DFT results

1. ClNa: PBE+D3 volume of the conventional unit cell (Z = 4) 179.2 Å³
2. BaCaO₁₂Sb₄ [P-31m]: PBE unit cell volume 282.5 Å³, number of formula units Z 1
3. O₄SiSn [P312]: r2SCAN cell volume (24 atoms) 466.2 Å³
4. Al₂B₄MoTc₃ [Amm2]: r2SCAN cell volume 211.6 Å³, number of atoms in the cell 20
5. NbSe₂Te₂Zr [C2/m]: rVV10 unit-cell volume (12 atoms) 324.2 Å³
6. AgAuSiTe₄Zn [I-4]: HSE06 cell volume 475.3 Å³, number of atoms in the cell 16
7. InPdRhZn [F-43m]: WC cell volume V (16 atoms) 244.2 Å³
8. In3P2As [I-4m2]: rev-vdW-DF2 unit-cell volume 328.9 Å³, number of atoms in the cell 12
9. HgTi₂Zr₂ [Cmmm]: HSE06 cell volume (Z = 4) 404.5 Å³, volume per atom 20.22 Å³
10. AuCuMg2Si2 [F222]: MACE-MPA-0 (machine-learned potential) volume of the unit cell 403.4 Å³, number of formula units Z 4
11. B₁₁Ba₄FO₂₀ [Cmc2₁]: MS2 cell volume V 1745 Å³, number of formula units Z 4
12. Nb₅Zr [Cmmm]: r2SCAN unit cell volume (Z = 2) 224.9 Å³
13. Br₂F₂KTi [P4/mmm]: r2SCAN conventional cell volume (Z = 1) 137.5 Å³
14. Co₄HfSi₄Zr [Cmmm]: HSE06 conventional cell volume 260.8 Å³, number of formula units Z 2
15. AlNaO₆Si₂ jadeite: PBE volume of the conventional unit cell (Z = 4) 417.6 Å³
16. CCdN₂ [C2/m]: BLYP conventional cell volume (8 atoms) 115.3 Å³, volume per atom 14.41 Å³
17. NaH5P2O6 [Cc]: r2SCAN unit cell volume (Z = 4) 570.6 Å³, volume per atom 10.19 Å³
18. Mg₂Sc₂Zr [I4/mmm]: r2SCAN volume of the conventional unit cell (Z = 2) 235.0 Å³
19. Sr2Cu [I4/mmm]: rMS-RPBEl cell volume V (Z = 2) 221.9 Å³
20. MgRh₆Si₄ [P-6m2]: r²SCAN+SOC cell volume V 154.3 Å³, number of formula units Z 1, volume per atom 14.02 Å³
21. Rh₇Ti [Fm-3m]: LDA unit cell volume (32 atoms) 426.0 Å³, volume per atom 13.31 Å³
22. GeTe₃Y [R-3]: r2SCAN cell volume (hexagonal axes, 30 atoms) 1060 Å³
23. AsO₅Sb [P2₁2₁2₁]: HSEsol unit cell volume 392.3 Å³, number of formula units Z 4
24. ScTaNi4Ga2 [P-6m2]: HISS unit cell volume (Z = 1) 109.1 Å³, volume per atom 13.63 Å³